Computed values

[hybrid DFT (HSE06)] NaBaOsReO6 (F-43m): Young's modulus in HSE06 = 268 GPa, shear modulus in HSE06 = 104 GPa, bulk modulus = 210 GPa